Calculated properties

With G0W0@HSE06, we obtain for ScV2O6 in Cm a smallest direct QP gap between same-spin bands from one-shot GW on HSE06 of 2.39 eV, a spin splitting of the conduction band edge (HSE06+G0W0) of 0.00 eV, a HSE06+G0W0 band gap of 2.28 eV and a valence band edge spin splitting (HSE06+G0W0) of 2.41 eV.